formula	space group	theory	remark	result
CaY3Ru2	P4/mmm	r²SCAN	-	energy above the hull (EAH) 25 meV atom⁻¹; energy of cohesion 4.76 eV/atom; DOS at the Fermi level 0.59 per eV per atom; γ_band 8.34 mJ/(mol K²); density 5.55 g/cm^3
LaCoAl2	Cmcm	r²SCAN	-	energy above the hull (EAH) 63 meV atom⁻¹; energy of cohesion 4.40 eV/atom; DOS at the Fermi level 0.43 per eV per atom; γ_band 4.00 mJ/(mol K²); density 5.50 g/cm^3
TiTa4Mo	F-43m	PBEsol+DMFT	-	γ 24.024 mJ/(mol K²)
BaMgPt2O6	P-31m	r2SCAN, harmonic	-	ratio of upper to lower edge energy of the lowest-energy phonon gap with the r2SCAN meta-GGA (taken as 1 if gapless) 1.04; zero-point energy E_ZP from r2SCAN phonons 68.7 meV atom⁻¹; r2SCAN phonon entropy S_ph(298 K) 197 J/(mol K)
MnThSe₃	No. 63	r²SCAN	-	heat capacity at constant volume (50 K) 52.0 J/(mol K); heat capacity at constant volume (100 K) 94.5 J/(mol K); heat capacity at constant volume (200 K) 115.5 J/(mol K); heat capacity at constant volume (298 K) 120.5 J/(mol K); heat capacity at constant volume (600 K) 123.5 J/(mol K); heat capacity at constant volume (1000 K) 124.5 J/(mol K)
Ca₃Fe₂Sn₇	No. 65	r²SCAN	-	energy above the hull (EAH) 149 meV atom⁻¹; energy of cohesion 3.46 eV/atom; DOS at the Fermi level 0.53 per eV per atom; γ_band 15.0 mJ/(mol K²); density 5.86 g/cm^3; energy of formation including the spin-orbit interaction -0.263 eV/atom
Ba₆PdAg	No. 148	r²SCAN	-	energy above the hull (EAH) 16 meV atom⁻¹; energy of cohesion 2.63 eV/atom; DOS at the Fermi level 0.85 per eV per atom; γ_band 16.00 mJ/(mol K²); density 4.01 g/cm^3
MoNi₂Si₂	No. 127	r²SCAN	-	energy above the hull (EAH) 86 meV atom⁻¹; energy of cohesion 5.28 eV/atom; DOS at the Fermi level 0.13 per eV per atom; γ_band 1.50 mJ/(mol K²); density 7.56 g/cm^3
Li₃SbO₄	No. 13	r²SCAN	-	vibrational entropy at 50 K 4.0 J/(mol K); vibrational entropy at 100 K 21.6 J/(mol K); vibrational entropy at 200 K 75.2 J/(mol K); vibrational entropy at 298 K 128.0 J/(mol K); vibrational entropy at 600 K 246.4 J/(mol K); vibrational entropy at 1000 K 343.2 J/(mol K)
NbC₂	No. 194	PBEsol+DMFT	-	γ 2.517 mJ/(mol K²)
BaLaRuO₄	No. 107	PBEsol+DMFT	-	γ 27.321 mJ/(mol K²)
RbTl₂CeI₈	No. 2	r2SCAN+rVV10	-	energy above the hull (EAH) 50 meV atom⁻¹; energy of cohesion 2.86 eV/atom; DOS at the Fermi level 0.34 per eV per atom; γ_band 9.6 mJ/(mol K²); density 5.50 g/cm^3; energy of formation including the spin-orbit interaction -1.033 eV/atom
MgAl2	P63/mmc	r²SCAN	-	energy above the hull (EAH) 0.0 meV atom⁻¹; energy of cohesion 2.98 eV/atom; DOS at the Fermi level 0.35 per eV per atom; γ_band 2.49 mJ/(mol K²); density 2.36 g/cm^3
Al₂Si₂O₇	No. 15	r2SCAN, harmonic, at constant volume	-	harmonic vibrational heat capacity at 298 K calculated with r2SCAN 165 J/(mol K)
MgSnSe₂	No. 166	r²SCAN	-	vibrational entropy at 50 K 27.6 J/(mol K); vibrational entropy at 100 K 71.2 J/(mol K); vibrational entropy at 200 K 131.6 J/(mol K); vibrational entropy at 298 K 169.2 J/(mol K); vibrational entropy at 600 K 238.0 J/(mol K); vibrational entropy at 1000 K 288.8 J/(mol K)
non-crystalline Te₀.₄Se₀.₃₆Ge₀.₂₄	-	r2SCAN+rVV10	a learned potential made the glass	vibrational entropy at 300 K 5.35 k_B per atom; E_ZPE 23.8 meV atom⁻¹